First-principles data

Ca3Te2Se (space group Immm, no. 71) | r2SCAN+rVV10 | electron DOS effective mass: 0.90 m0 | N_c at 300 K: 2.2e+19 cm⁻³ | energy separation to the next conduction band: 0.48 eV | effective hole mass: 0.46 m0 | density-of-states mass m_d* for holes: 0.51 m0 | valence band effective density of states N_v at 300 K: 9.1e+18 cm⁻³
LiVO(PO4)·2H2O (space group Cmce) | r2SCAN+U | electron DOS effective mass: 5.9 m0 | N_c at 300 K: 3.6e+20 cm⁻³ | separation between the lowest conduction band and the next one of the same spin: 0.00 eV | spin splitting between the conduction band edges: 0.73 eV | effective hole mass: 4.8 m0 | density-of-states mass m_d* for holes: 4.4 m0
PuHO (space group P4/nmm, no. 129) | r2SCAN meta-GGA | electron DOS effective mass: 4.3 m0 | N_c at 300 K: 2.2e+20 cm⁻³ | separation between the lowest conduction band and the next one of the same spin: 0.16 eV | effective hole mass: 2.3 m0 | density-of-states mass m_d* for holes: 5.5 m0 | valence band effective density of states N_v at 300 K: 3.2e+20 cm⁻³
Rb2PbP4O12 (space group I-4, no. 82) | r2SCAN meta-GGA | electron DOS effective mass: 2.9 m0 | N_c at 300 K: 1.2e+20 cm⁻³ | energy separation to the next conduction band: 0.31 eV | effective hole mass: 1.8 m0 | density-of-states mass m_d* for holes: 1.7 m0 | valence band effective density of states N_v at 300 K: 5.4e+19 cm⁻³
C5H6ClN3 (space group P21/c) | r2SCAN+rVV10 | electron DOS effective mass: 4.2 m0 | N_c at 300 K: 2.2e+20 cm⁻³ | energy separation to the next conduction band: 0.00 eV | effective hole mass: 7.1 m0 | density-of-states mass m_d* for holes: 8.2 m0 | valence band effective density of states N_v at 300 K: 5.9e+20 cm⁻³
Tl2SmP2S7 (space group C2/c, no. 15) | r2SCAN+rVV10 | electron DOS effective mass: 1.9 m0 | N_c at 300 K: 6.4e+19 cm⁻³ | energy separation to the next conduction band: 0.00 eV | effective hole mass: 1.4 m0 | density-of-states mass m_d* for holes: 2.5 m0 | valence band effective density of states N_v at 300 K: 9.8e+19 cm⁻³
C8H16Cu4I4S4 (space group P4/n, no. 85) | r2SCAN+rVV10 | electron DOS effective mass: 0.74 m0 | N_c at 300 K: 1.6e+19 cm⁻³ | energy separation to the next conduction band: 0.81 eV | effective hole mass: 2.8 m0 | density-of-states mass m_d* for holes: 4.2 m0 | valence band effective density of states N_v at 300 K: 2.2e+20 cm⁻³
RbCeIn2Br6 (space group R3, no. 146) | r2SCAN+U | electron DOS effective mass: 36 m0 | N_c at 300 K: 5.3e+21 cm⁻³ | separation between the lowest conduction band and the next one of the same spin: 0.00 eV | spin splitting between the conduction band edges: 0.85 eV | density-of-states mass m_d* for holes: 18 m0 | valence band effective density of states N_v at 300 K: 2e+21 cm⁻³
Ba3InSb3 (space group Pnma, no. 62) | r2SCAN+rVV10 | electron DOS effective mass: 0.43 m0 | N_c at 300 K: 7e+18 cm⁻³ | energy separation to the next conduction band: 0.01 eV | effective hole mass: 0.45 m0 | density-of-states mass m_d* for holes: 0.54 m0 | valence band effective density of states N_v at 300 K: 1e+19 cm⁻³
CrSbO4 (space group Cmmm) | r2SCAN+U | electron DOS effective mass: 0.58 m0 | N_c at 300 K: 1.1e+19 cm⁻³ | separation between the lowest conduction band and the next one of the same spin: 1.54 eV | effective hole mass: 3.4 m0 | density-of-states mass m_d* for holes: 4.8 m0 | valence band effective density of states N_v at 300 K: 2.6e+20 cm⁻³
FrGaH4 (space group P42/nmc, no. 137) | r2SCAN meta-GGA | electron DOS effective mass: 0.77 m0 | N_c at 300 K: 1.7e+19 cm⁻³ | energy separation to the next conduction band: 0.13 eV | effective hole mass: 2.8 m0 | density-of-states mass m_d* for holes: 9.2 m0 | valence band effective density of states N_v at 300 K: 7e+20 cm⁻³
CsScUS5 (space group Cmcm, no. 63) | r2SCAN+rVV10 | electron DOS effective mass: 6.2 m0 | N_c at 300 K: 3.8e+20 cm⁻³ | separation between the lowest conduction band and the next one of the same spin: 0.03 eV | effective hole mass: 4.0 m0 | density-of-states mass m_d* for holes: 5.5 m0 | valence band effective density of states N_v at 300 K: 3.3e+20 cm⁻³